Simulation summary

ScTe5 (No. 63)
functional: r2SCAN+rVV10
layer spacing in the crystal: 7.64 Å
shortest contact between layers: 4.23 Å

C3H6Br2Cu2N6 (P21/m)
functional: r2SCAN+rVV10
layer spacing in the crystal: 7.34 Å
shortest contact between layers: 2.59 Å